DFT results

rhombohedral In2GaAlSe6 [R3, No. 146] / PBE+D4+SOC / volume of the unit cell (hexagonal axes): 695.2 Å³ / number of formula units Z: 3
rhombohedral Cd3MnSe4 [R3m, No. 160] / LDA (remark: not the ground state) / cell volume V (hexagonal axes): 636.4 Å³ / number of formula units Z: 3